Simulation summary

DFT (r2SCAN) run on Ta3VCr8 [P3m1] finished: unit cell volume = 160.3 Å³, number of atoms in the cell = 12
SevenNet-0 (machine-learned potential) run on BeTe₃Zn₂ [Imm2] finished: unit cell volume = 326.6 Å³, number of atoms in the cell = 12
PET-OMat-S (machine-learned potential) run on Zr4CN3 [Pm-3m] finished: unit-cell volume (8 atoms) = 98.85 Å³, volume per atom = 12.36 Å³
DFT-PBEsol run on Mg3ZnSSeTe2 [Pm] finished: unit cell volume (8 atoms) = 218.9 Å³
DFT (r2SCAN) run on magnesium telluride (MgTe) [R3m] finished: volume of the conventional unit cell (hexagonal axes, 18 atoms) = 607.2 Å³
DFT-PBEsol run on GeSi [P4₁22] finished: conventional cell volume = 170.1 Å³, number of formula units Z = 4
DFT-PBEsol run on ordered HgS₀.₅Se₀.₅ [P3m1] finished: unit-cell volume (4 atoms) = 109.0 Å³
DFT (r2SCAN) run on Ir₄PtV₅ [P4/mmm] finished: cell volume (10 atoms) = 137.2 Å³